Simulation summary

rVV10 predicts that a sheet of HfVSe4 (P21/m) (1 layer) has a cleaving energy of 0.42 J/m^2.
DD-RSH-CAM gives V_Se in Cd5SeS4 (R3m) (remark: further charges may be stable) a (0/+2) level relative to the valence band maximum of 1.22 eV and a (0/+2) level's depth below the conduction band minimum of 1.00 eV.
DFT (r2SCAN) gives Ni5Zn2Al (I4/mmm) a density of states at the Fermi energy of 0.54 per eV per atom.
r2SCAN+rVV10 predicts that bismuth telluride (0001) grown on La2TiO5(001) has an ideal work of separation of 0.32 J/m^2, a shortest interatomic distance across the interface of 3.29 Å and an interface dipole barrier of 0.36 eV.